C₁₃H₁₄Br₂Ti in C2/c by r²SCAN+rVV10 → electron effective mass at 5° from [101] 4.5 m₀, me* along b 22 m₀, electron effective mass at 17° from [101̄] 42 m₀
PbGeP2 in I-42d, on the lattice of CdGeP2 by r²SCAN → mean nearest-neighbour (NN) spacing 2.351 Å, avg. NN distance at the Pb site (4 neighbors) 2.700 Å
CdZnTe₂ in Cm, Te on the Zn site, 2a site at (0.49, 0, 0.49) by r²SCAN+rVV10 with HSE06 band edges → no-phonon line energy for hole trapping by the defect in charge state -1 1.14 eV, relaxation energy E_rel (hole capture, initial charge -1) 0.63 eV, mean phonon energy ħω for hole capture at q = -1 8 meV, lower bound on the HR factor for hole capture at charge -1 76.8, crossing-point barrier for nonradiative multiphonon hole capture by the center in charge state -1 0.10 eV, emission maximum assuming radiative hole capture by a center of charge -1 0.51 eV
Pd2CuIn in P4/mmm by r²SCAN+rVV10 → mean atomic volume 15.0 Å3/atom
Sr₃Ga₂Sb₄ in C2/c by r²SCAN+rVV10 → stiffness coefficient c44 18.7 GPa, stiffness coefficient c55 19.6 GPa, stiffness coefficient c66 22.4 GPa, stiffness coefficient c15 -1.7 GPa, stiffness coefficient c25 2.0 GPa, stiffness coefficient c35 -8.1 GPa
cupric chromate (CuCrO₄) in Cmcm by r²SCAN (remark: doubtful: this method may have relaxed the cell to another structure than the given one) → near-Fermi-level density of states (DOS, window half-width ≈ 0.4 eV) 0.295 states/eV per atom
Zr solute in Ni at 800 K by r²SCAN → grain boundary segregation free energy -1.08 eV, E_seg,min -1.24 eV, change in crystal volume due to one solute atom 9.91 Å³
HfPd₄Au₅ in P1̄ by r²SCAN → Hf 5d PDOS per atom integrated over occupied states 2.7, occupied Hf 5d band center relative to the Fermi level -3.65 eV, Pd 4d PDOS per atom integrated over occupied states 9.4, occupied Pd 4d band center relative to the Fermi level -2.72 eV, Au 5d PDOS per atom integrated over occupied states 9.7, occupied Au 5d band center relative to the Fermi level -4.57 eV
Heusler MnFe₂Si, uniaxial strain ∥ [001]: +0.75% by GGA-PBEsol → frequency of the lowest Γ-point optical mode (negative values denote imaginary frequencies) 248.1 1/cm
NaCu₇Ti₂Se₈ in F4̄3m, temperature: 300, bands: hse06, carriers: electrons, doping: 19 by r²SCAN's bands fitted to HSE06's (with spin-orbit coupling) → band-gap energy of the bands employed, from HSE06 with spin-orbit coupling (SOC) 2.10 eV
amorphous Al0.8Ta0.2O1.7 on Si by dielectric-dependent PBE0 (remark: a learned potential made the glass; this method failed its lab check) → theoretical gate dielectric bandgap 7.098 eV
La2Au4Ga3Sb in P-4m2 by r²SCAN → average net Bader charge per La atom 1.66 e, average net Bader charge per Au atom -1.06 e, average net Bader charge per Ga atom 0.30 e, average net Bader charge per Sb atom 0.01 e
Sr2InTaO6 in C2/m, (11-1) surface, ending in O over InTaO2, from the bulk band edges by r²SCAN → valence band maximum below the vacuum level 6.21 eV
SrIr₅Zn₇ in C2, Ga-for-Zn substitution (next to 4 Ir and 6 Zn), substituted fraction x = 1/14 by OFR2 → near-Fermi-level density of states (DOS, window half-width ≈ 0.4 eV) 0.552 states/eV per atom
YMg2Ti3S8 in R-3m by HSE → theoretical band gap Eg 1.66 eV
CAs₂O₅ in P1 by r²SCAN and r²SCAN+rVV10 (remark: signs depend on the cell's orientation) → purely electronic Pockels coefficient r22 1.04 pm/V, purely electronic Pockels coefficient r11 -0.69 pm/V, purely electronic Pockels coefficient r62 -0.84 pm/V, purely electronic Pockels coefficient r42 -0.39 pm/V, purely electronic Pockels coefficient r23 -0.40 pm/V, purely electronic Pockels coefficient r43 0.01 pm/V